First-principles data

tetragonal BaPr₂Sc₂O₇ (#136), point defect Hᵢ, in the growth that favours it most by r2SCAN with HSE06 band edges (remark: further charges may be stable) → formation energy (EF = Eg/2) 0.73 eV